Computed values

r²SCAN+SOC run on CaSi2B2O8 (#2), hole carriers finished: Seebeck coefficient at 600 K and a carrier concentration of 1e+18 cm⁻³ = 722 μV K⁻¹, Seebeck coefficient at 600 K and a carrier concentration of 1e+19 cm⁻³ = 524 μV K⁻¹, Seebeck coefficient at 600 K and a carrier concentration of 1e+20 cm⁻³ = 326 μV K⁻¹, Seebeck coefficient at 600 K and a carrier concentration of 1e+21 cm⁻³ = 133 μV K⁻¹
hybrid DFT (HSE06) run on Bi2HoO4Br (#123), hole carriers finished: Seebeck coefficient at 600 K and a carrier concentration of 1e+18 cm⁻³ = 663 μV K⁻¹, Seebeck coefficient at 600 K and a carrier concentration of 1e+19 cm⁻³ = 465 μV K⁻¹, Seebeck coefficient at 600 K and a carrier concentration of 1e+20 cm⁻³ = 273 μV K⁻¹, Seebeck coefficient at 600 K and a carrier concentration of 1e+21 cm⁻³ = 119 μV K⁻¹
r²SCAN+SOC run on YPS (#62), hole carriers (remark: The undoped crystal's own electrons and holes change the coefficient by 10 μV/K or more up to 10¹⁹ per cm³ at 600 K and up to 10²⁰ at 900 K, and the second set's often at heavier doping and lower temperature too. Those values, of which some even have their sign reversed, hang on the gap, and on giving electrons and holes the same relaxation time. r2SCAN usually makes a gap too narrow. HSE06 gives these bands a gap of 0.89 eV) finished: Seebeck coefficient at 600 K and a carrier concentration of 1e+18 cm⁻³ = -143 μV K⁻¹, Seebeck coefficient at 600 K and a carrier concentration of 1e+19 cm⁻³ = 447 μV K⁻¹, Seebeck coefficient at 600 K and a carrier concentration of 1e+20 cm⁻³ = 305 μV K⁻¹, Seebeck coefficient at 600 K and a carrier concentration of 1e+21 cm⁻³ = 133 μV K⁻¹
r²SCAN+SOC run on SrCa6O17P4 (#166), hole carriers (remark: The holes are so heavy that they may hop rather than move in bands, which the calculation assumes) finished: Seebeck coefficient at 600 K and a carrier concentration of 1e+18 cm⁻³ = 815 μV K⁻¹, Seebeck coefficient at 600 K and a carrier concentration of 1e+19 cm⁻³ = 617 μV K⁻¹, Seebeck coefficient at 600 K and a carrier concentration of 1e+20 cm⁻³ = 418 μV K⁻¹, Seebeck coefficient at 600 K and a carrier concentration of 1e+21 cm⁻³ = 212 μV K⁻¹
r²SCAN+SOC run on Ag2SiSe3 (#14), hole carriers (remark: The undoped crystal's own electrons and holes change the coefficient by 10 μV/K or more up to 10¹⁸ per cm³ at 900 K, and the second set's often at heavier doping and lower temperature too. Those values hang on the gap, and on giving electrons and holes the same relaxation time. r2SCAN usually makes a gap too narrow. HSE06 gives these bands a gap of 1.68 eV) finished: Seebeck coefficient at 600 K and a carrier concentration of 1e+18 cm⁻³ = 691 μV K⁻¹, Seebeck coefficient at 600 K and a carrier concentration of 1e+19 cm⁻³ = 492 μV K⁻¹, Seebeck coefficient at 600 K and a carrier concentration of 1e+20 cm⁻³ = 297 μV K⁻¹, Seebeck coefficient at 600 K and a carrier concentration of 1e+21 cm⁻³ = 115 μV K⁻¹
HSE06+SOC run on In2CuAsTe2 (#119), conduction electrons finished: Seebeck coefficient at 600 K and a carrier concentration of 1e+18 cm⁻³ = -225 μV K⁻¹, Seebeck coefficient at 600 K and a carrier concentration of 1e+19 cm⁻³ = -93 μV K⁻¹
r²SCAN+SOC run on Na4P4O12·4H2O (P-1), electrons finished: Seebeck coefficient at 600 K and a carrier concentration of 1e+18 cm⁻³ = -505 μV K⁻¹, Seebeck coefficient at 600 K and a carrier concentration of 1e+19 cm⁻³ = -309 μV K⁻¹, Seebeck coefficient at 600 K and a carrier concentration of 1e+20 cm⁻³ = -132 μV K⁻¹
r²SCAN+SOC run on InZn2PN4 (#31), conduction electrons finished: Seebeck coefficient at 600 K and a carrier concentration of 1e+18 cm⁻³ = -415 μV K⁻¹, Seebeck coefficient at 600 K and a carrier concentration of 1e+19 cm⁻³ = -224 μV K⁻¹, Seebeck coefficient at 600 K and a carrier concentration of 1e+20 cm⁻³ = -78 μV K⁻¹
HSE06+SOC run on SnSe2O6 (#14), conduction electrons finished: Seebeck coefficient at 600 K and a carrier concentration of 1e+18 cm⁻³ = -646 μV K⁻¹, Seebeck coefficient at 600 K and a carrier concentration of 1e+19 cm⁻³ = -448 μV K⁻¹, Seebeck coefficient at 600 K and a carrier concentration of 1e+20 cm⁻³ = -255 μV K⁻¹, Seebeck coefficient at 600 K and a carrier concentration of 1e+21 cm⁻³ = -87 μV K⁻¹
r²SCAN+SOC run on Rh2S3O12 (#148), conduction electrons (remark: The electrons are so heavy that they may hop rather than move in bands, which the calculation assumes) finished: Seebeck coefficient at 600 K and a carrier concentration of 1e+18 cm⁻³ = -792 μV K⁻¹, Seebeck coefficient at 600 K and a carrier concentration of 1e+19 cm⁻³ = -593 μV K⁻¹, Seebeck coefficient at 600 K and a carrier concentration of 1e+20 cm⁻³ = -394 μV K⁻¹, Seebeck coefficient at 600 K and a carrier concentration of 1e+21 cm⁻³ = -194 μV K⁻¹
HSE06+SOC run on CdAg2SiSe4 (#121), conduction electrons finished: Seebeck coefficient at 600 K and a carrier concentration of 1e+18 cm⁻³ = -340 μV K⁻¹, Seebeck coefficient at 600 K and a carrier concentration of 1e+19 cm⁻³ = -158 μV K⁻¹, Seebeck coefficient at 600 K and a carrier concentration of 1e+20 cm⁻³ = -49 μV K⁻¹
HSE06+SOC run on In2TeS2 (#109), conduction electrons finished: Seebeck coefficient at 600 K and a carrier concentration of 1e+18 cm⁻³ = -407 μV K⁻¹, Seebeck coefficient at 600 K and a carrier concentration of 1e+19 cm⁻³ = -216 μV K⁻¹, Seebeck coefficient at 600 K and a carrier concentration of 1e+20 cm⁻³ = -74 μV K⁻¹
r²SCAN+SOC run on ordered Ga0.5Al0.5Sb (#122), conduction electrons (remark: The undoped crystal's own electrons and holes change the coefficient by 10 μV/K or more up to 10¹⁸ per cm³ at 900 K, and the second set's often at heavier doping and lower temperature too. Those values hang on the gap, and on giving electrons and holes the same relaxation time. r2SCAN usually makes a gap too narrow. HSE06 gives these bands a gap of 1.23 eV) finished: Seebeck coefficient at 600 K and a carrier concentration of 1e+18 cm⁻³ = -585 μV K⁻¹, Seebeck coefficient at 600 K and a carrier concentration of 1e+19 cm⁻³ = -389 μV K⁻¹, Seebeck coefficient at 600 K and a carrier concentration of 1e+20 cm⁻³ = -212 μV K⁻¹, Seebeck coefficient at 600 K and a carrier concentration of 1e+21 cm⁻³ = -87 μV K⁻¹
HSE06+SOC run on Al10PdBa3O20 (#12), conduction electrons (remark: The electrons are so heavy that they may hop rather than move in bands, which the calculation assumes) finished: Seebeck coefficient at 600 K and a carrier concentration of 1e+18 cm⁻³ = -753 μV K⁻¹, Seebeck coefficient at 600 K and a carrier concentration of 1e+19 cm⁻³ = -554 μV K⁻¹, Seebeck coefficient at 600 K and a carrier concentration of 1e+20 cm⁻³ = -355 μV K⁻¹, Seebeck coefficient at 600 K and a carrier concentration of 1e+21 cm⁻³ = -148 μV K⁻¹
r²SCAN+SOC run on PbO2 (#12), conduction electrons (remark: The undoped crystal's own electrons and holes change the coefficient by 10 μV/K or more up to 10¹⁸ per cm³ at 300 K, up to 10¹⁹ at 600 K and up to 10¹⁹ at 900 K, and the second set's often at heavier doping and lower temperature too. Those values hang on the gap, and on giving electrons and holes the same relaxation time. r2SCAN usually makes a gap too narrow. HSE06 gives these bands a gap of 0.77 eV) finished: Seebeck coefficient at 600 K and a carrier concentration of 1e+18 cm⁻³ = -111 μV K⁻¹, Seebeck coefficient at 600 K and a carrier concentration of 1e+19 cm⁻³ = -114 μV K⁻¹, Seebeck coefficient at 600 K and a carrier concentration of 1e+20 cm⁻³ = -64 μV K⁻¹
r²SCAN+SOC run on Ba2BiScO5 (Cmc21), electrons finished: Seebeck coefficient at 600 K and a carrier concentration of 1e+18 cm⁻³ = -679 μV K⁻¹, Seebeck coefficient at 600 K and a carrier concentration of 1e+19 cm⁻³ = -481 μV K⁻¹, Seebeck coefficient at 600 K and a carrier concentration of 1e+20 cm⁻³ = -284 μV K⁻¹, Seebeck coefficient at 600 K and a carrier concentration of 1e+21 cm⁻³ = -99 μV K⁻¹
r²SCAN+SOC run on C6H5O3PSn (#9), hole carriers (remark: The holes are so heavy that they may hop rather than move in bands, which the calculation assumes) finished: Seebeck coefficient at 600 K and a carrier concentration of 1e+18 cm⁻³ = 778 μV K⁻¹, Seebeck coefficient at 600 K and a carrier concentration of 1e+19 cm⁻³ = 580 μV K⁻¹, Seebeck coefficient at 600 K and a carrier concentration of 1e+20 cm⁻³ = 381 μV K⁻¹, Seebeck coefficient at 600 K and a carrier concentration of 1e+21 cm⁻³ = 182 μV K⁻¹
HSE06+SOC run on LuAlO3 (Imma), electrons finished: Seebeck coefficient at 600 K and a carrier concentration of 1e+18 cm⁻³ = -531 μV K⁻¹, Seebeck coefficient at 600 K and a carrier concentration of 1e+19 cm⁻³ = -334 μV K⁻¹, Seebeck coefficient at 600 K and a carrier concentration of 1e+20 cm⁻³ = -154 μV K⁻¹, Seebeck coefficient at 600 K and a carrier concentration of 1e+21 cm⁻³ = -44 μV K⁻¹
HSE06+SOC run on 1T-TiSe2 (P-3m1), holes finished: Seebeck coefficient at 600 K and a carrier concentration of 1e+18 cm⁻³ = -17 μV K⁻¹, Seebeck coefficient at 600 K and a carrier concentration of 1e+19 cm⁻³ = -15 μV K⁻¹, Seebeck coefficient at 600 K and a carrier concentration of 1e+20 cm⁻³ = 5 μV K⁻¹, Seebeck coefficient at 600 K and a carrier concentration of 1e+21 cm⁻³ = 35 μV K⁻¹
r²SCAN+SOC run on rhombohedral TiBaO3, hole carriers finished: Seebeck coefficient at 600 K and a carrier concentration of 1e+18 cm⁻³ = 820 μV K⁻¹, Seebeck coefficient at 600 K and a carrier concentration of 1e+19 cm⁻³ = 621 μV K⁻¹, Seebeck coefficient at 600 K and a carrier concentration of 1e+20 cm⁻³ = 423 μV K⁻¹, Seebeck coefficient at 600 K and a carrier concentration of 1e+21 cm⁻³ = 227 μV K⁻¹
HSE06+SOC run on CuBaP (#194), hole carriers finished: Seebeck coefficient at 600 K and a carrier concentration of 1e+18 cm⁻³ = 16 μV K⁻¹, Seebeck coefficient at 600 K and a carrier concentration of 1e+19 cm⁻³ = 37 μV K⁻¹, Seebeck coefficient at 600 K and a carrier concentration of 1e+20 cm⁻³ = 108 μV K⁻¹, Seebeck coefficient at 600 K and a carrier concentration of 1e+21 cm⁻³ = 45 μV K⁻¹
r²SCAN+SOC run on BiOS (#139), conduction electrons (remark: The undoped crystal's own electrons and holes change the coefficient by 10 μV/K or more up to 10¹⁸ per cm³ at 600 K and up to 10¹⁹ at 900 K, and the second set's often at heavier doping and lower temperature too. Those values hang on the gap, and on giving electrons and holes the same relaxation time. r2SCAN usually makes a gap too narrow. HSE06 gives these bands a gap of 0.92 eV) finished: Seebeck coefficient at 600 K and a carrier concentration of 1e+18 cm⁻³ = -219 μV K⁻¹, Seebeck coefficient at 600 K and a carrier concentration of 1e+19 cm⁻³ = -282 μV K⁻¹, Seebeck coefficient at 600 K and a carrier concentration of 1e+20 cm⁻³ = -112 μV K⁻¹
HSE06+SOC run on Ir2SrB2 (#70), conduction electrons finished: Seebeck coefficient at 600 K and a carrier concentration of 1e+18 cm⁻³ = 17 μV K⁻¹, Seebeck coefficient at 600 K and a carrier concentration of 1e+19 cm⁻³ = 16 μV K⁻¹, Seebeck coefficient at 600 K and a carrier concentration of 1e+20 cm⁻³ = 15 μV K⁻¹, Seebeck coefficient at 600 K and a carrier concentration of 1e+21 cm⁻³ = -1 μV K⁻¹
r²SCAN+SOC run on Ca3SeS2 (P-3m1), holes finished: Seebeck coefficient at 600 K and a carrier concentration of 1e+18 cm⁻³ = 584 μV K⁻¹, Seebeck coefficient at 600 K and a carrier concentration of 1e+19 cm⁻³ = 388 μV K⁻¹, Seebeck coefficient at 600 K and a carrier concentration of 1e+20 cm⁻³ = 210 μV K⁻¹, Seebeck coefficient at 600 K and a carrier concentration of 1e+21 cm⁻³ = 82 μV K⁻¹
r²SCAN+SOC run on Dy2B4C (#71), hole carriers (remark: The undoped crystal's own electrons and holes change the coefficient by 10 μV/K or more up to 10²¹ per cm³ at 300 K, up to 10²¹ at 600 K and up to 10²¹ at 900 K, and the second set's often at heavier doping and lower temperature too. Those values, of which some even have their sign reversed, hang on the overlap, and on giving electrons and holes the same relaxation time. r2SCAN can close a real gap) finished: Seebeck coefficient at 600 K and a carrier concentration of 1e+18 cm⁻³ = -7 μV K⁻¹, Seebeck coefficient at 600 K and a carrier concentration of 1e+19 cm⁻³ = -7 μV K⁻¹, Seebeck coefficient at 600 K and a carrier concentration of 1e+20 cm⁻³ = -7 μV K⁻¹, Seebeck coefficient at 600 K and a carrier concentration of 1e+21 cm⁻³ = -9 μV K⁻¹
r²SCAN+SOC run on C7H5NO5Sr (P-1), holes (remark: The holes are so heavy that they may hop rather than move in bands, which the calculation assumes) finished: Seebeck coefficient at 600 K and a carrier concentration of 1e+18 cm⁻³ = 781 μV K⁻¹, Seebeck coefficient at 600 K and a carrier concentration of 1e+19 cm⁻³ = 582 μV K⁻¹, Seebeck coefficient at 600 K and a carrier concentration of 1e+20 cm⁻³ = 384 μV K⁻¹, Seebeck coefficient at 600 K and a carrier concentration of 1e+21 cm⁻³ = 186 μV K⁻¹
r²SCAN+SOC run on GeSi2S6 (C2/c), electrons finished: Seebeck coefficient at 600 K and a carrier concentration of 1e+18 cm⁻³ = -607 μV K⁻¹, Seebeck coefficient at 600 K and a carrier concentration of 1e+19 cm⁻³ = -412 μV K⁻¹, Seebeck coefficient at 600 K and a carrier concentration of 1e+20 cm⁻³ = -235 μV K⁻¹, Seebeck coefficient at 600 K and a carrier concentration of 1e+21 cm⁻³ = -98 μV K⁻¹
HSE06+SOC run on SiC (P3m1), electrons finished: Seebeck coefficient at 600 K and a carrier concentration of 1e+19 cm⁻³ = -370 μV K⁻¹, Seebeck coefficient at 600 K and a carrier concentration of 1e+21 cm⁻³ = -46 μV K⁻¹
r²SCAN+SOC run on LaAlH6 (R-3m), electrons finished: Seebeck coefficient at 600 K and a carrier concentration of 1e+18 cm⁻³ = -646 μV K⁻¹, Seebeck coefficient at 600 K and a carrier concentration of 1e+19 cm⁻³ = -450 μV K⁻¹, Seebeck coefficient at 600 K and a carrier concentration of 1e+20 cm⁻³ = -267 μV K⁻¹, Seebeck coefficient at 600 K and a carrier concentration of 1e+21 cm⁻³ = -126 μV K⁻¹
r²SCAN+SOC run on Sn2Ta2O7 (Fd-3m), holes (remark: The undoped crystal's own electrons and holes change the coefficient by 10 μV/K or more up to 10¹⁸ per cm³ at 900 K, and the second set's often at heavier doping and lower temperature too. Those values hang on the gap, and on giving electrons and holes the same relaxation time. r2SCAN usually makes a gap too narrow. HSE06 gives these bands a gap of 2.27 eV; The holes are so heavy that they may hop rather than move in bands, which the calculation assumes) finished: Seebeck coefficient at 600 K and a carrier concentration of 1e+18 cm⁻³ = 819 μV K⁻¹, Seebeck coefficient at 600 K and a carrier concentration of 1e+19 cm⁻³ = 621 μV K⁻¹, Seebeck coefficient at 600 K and a carrier concentration of 1e+20 cm⁻³ = 422 μV K⁻¹, Seebeck coefficient at 600 K and a carrier concentration of 1e+21 cm⁻³ = 221 μV K⁻¹
r²SCAN+SOC run on VTaO5 (#14), conduction electrons finished: Seebeck coefficient at 600 K and a carrier concentration of 1e+18 cm⁻³ = -574 μV K⁻¹, Seebeck coefficient at 600 K and a carrier concentration of 1e+19 cm⁻³ = -378 μV K⁻¹, Seebeck coefficient at 600 K and a carrier concentration of 1e+20 cm⁻³ = -194 μV K⁻¹, Seebeck coefficient at 600 K and a carrier concentration of 1e+21 cm⁻³ = -40 μV K⁻¹
HSE06+SOC run on Ga6Sr5O14 (#14), conduction electrons finished: Seebeck coefficient at 600 K and a carrier concentration of 1e+18 cm⁻³ = -456 μV K⁻¹, Seebeck coefficient at 600 K and a carrier concentration of 1e+19 cm⁻³ = -262 μV K⁻¹, Seebeck coefficient at 600 K and a carrier concentration of 1e+20 cm⁻³ = -100 μV K⁻¹